Simulation summary

Within r2SCAN+rVV10, a Pnma NaMgF₃(001)/P-3m1 CaMg₂Bi₂(10-11) junction is found to have a work of separation of 0.586 J/m², a shortest distance across of 1.96 Å and an interface dipole of -1.04 eV.
Within r2SCAN, LaMg5 (Cmmm) is found to have an absorption of a small sphere in water (400 to 700 nm) of 16 μm²/μm³ and an absorption of a small sphere in water (700 to 1350 nm) of 4.0 μm²/μm³.
Within r2SCAN, La₂ScAl₂ (P4/mbm) is found to have a states at the Fermi level of 1.13 per eV per atom.
Ruddlesden–Popper Sr₃Ti₂O₇ was studied in r2SCAN, where its nearest neighbours (Ti–O) equals 1.95 Å and its nearest neighbours (Sr–O) equals 2.48 Å.
Mn₂Au₅ (C2/m) (FM state) was studied in SCAN+rVV10, where its magnetic moment equals 1.24 μB per atom.
Within r2SCAN, Th₃NpN₆ (R-3) is found to have a sizes of spin moments (with spin-orbit coupling, Np) of 1.06 μB.
Within r2SCAN, Cs3As5O9 (P31m) is found to have a bulk modulus of 17 GPa.
Within r2SCAN, of the electrons alone, at long wavelengths, BaSiO3 (R-3m) is found to have a refractive index of 1.914 and a birefringence of 0.021. Experimentally, BaSiO3 (P212121) has a refractive index of 1.67.
BaSr₃Pd (Cmc2₁) was studied in HSE06, where its calculated band gap equals 0.00 eV.
Sn on Ag's site in Ag2SnTeS2 (Imm2) (in the growth that favours it most) was studied in r2SCAN+rVV10 with HSE06 band edges (remark: further charges may be stable), where its formation energy with Fermi level at valence band top (charge +3) equals 0.54 eV, its formation energy with Fermi level at valence band top (charge +1) equals 0.14 eV and its formation energy with Fermi level at valence band top (charge 0) equals 1.07 eV.
Mg5ZrPd4 (P4/mmm) was studied in r2SCAN, where its electrons outside the atoms per formula unit equals 0.02.
Within r2SCAN, C14 TaCo2 (P63/mmc) (at 600 K) is found to have a frequency below which heat is carried (50%) of 65 cm-1 and a frequency below which heat is carried (90%) of 219 cm-1.
Ag₃AuTe₂ (P-1) was studied in r2SCAN+rVV10, where its states at the Fermi level equals 0.19 per eV per atom.
Within HSE06, Al₂Si₂O₇ (C2/c) (temperature: 300) is found to have a lattice thermal conductivity along c at 300 K by the Boltzmann equation in HSE06 of 23.77 W/(m K).
CaAl₂Sb₂O₇ (R32) was studied in r2SCAN, where its shear modulus equals 29 GPa and its Young's modulus equals 77 GPa.
Zn₃AgAl₂ (Pm) was studied in r2SCAN (remark: doubtful: it relaxed to a cell whose proportions differ from the given one's by over 8%), where its density of states within about 0.4 eV of the Fermi level equals 0.260 states/eV per atom, its highest zone-centre vibration of the computed cell equals 296.4 cm⁻¹ and its energy of mixing from Ag2Al and Zn2Al in the Cmcm structure equals 6.290 meV/atom.
BaAuP (I-4m2) was studied in HISS, where its elastic constant C44 equals 26.78 GPa, its Poisson's ratio (Hill average) equals 0.282, its longitudinal speed of sound in a polycrystal equals 3.683 km/s, its transverse speed of sound in a polycrystal equals 2.029 km/s and its elastic Debye temperature equals 228.6 K.
BiAuS₂ (P1) was studied in r2SCAN+rVV10, where its mean Bader charge (Bi) equals 1.31 e, its mean Bader charge (Au) equals 0.09 e and its mean Bader charge (S) equals -0.70 e.
MnSnTeO₆ (P321) was studied in r2SCAN+U, where its field gradient Vzz (Mn) equals -1.13 ×10²¹ V/m², its field gradient's asymmetry (Mn) equals 0.13, its quadrupole coupling size (Mn) equals 9.01 MHz, its highest NQR line (Mn) equals 2.70 MHz, its field gradient Vzz (Sn) equals -3.15 ×10²¹ V/m² and its field gradient's asymmetry (Sn) equals 0.16.
Within r2SCAN, Ti₄Pd₂Zn (R-3m) is found to have a field gradient Vzz (Pd) of 1.61 ×10²¹ V/m², a field gradient's asymmetry (Pd) of 0.00, a quadrupole coupling size (Pd) of 25.7 MHz, a highest NQR line (Pd) of 7.71 MHz, a field gradient Vzz (Zn) of -0.24 ×10²¹ V/m² and a field gradient's asymmetry (Zn) of 0.00.
Within r2SCAN+rVV10, TiSbSe₃ (Pnma) is found to have a band centre from the Fermi level (filled shells, Se 4p) of -3.55 eV.
Within r2SCAN, AgHgSI (Pmma) (+1.6% biaxial strain in the (001) plane) is found to have an energy relative to the unstrained cell of 1.113 meV/atom and a mean in-plane stress, positive in tension of 0.402 GPa.
Within r2SCAN, Sc₄Sb₂O (I4/mmm) is found to have a states at the Fermi level per eV per atom of its element (Sc 3d) of 0.83, a states at the Fermi level per eV per atom of its element (Sb 5s) of 0.003, a states at the Fermi level per eV per atom of its element (Sb 5p) of 0.049 and a states at the Fermi level per eV per atom of its element (O 2p) of 0.036.
Within r2SCAN, Co7Pd (P-6m2) is found to have a magnetisation of 1.69 T and a spin polarisation at Fermi level of -69 %.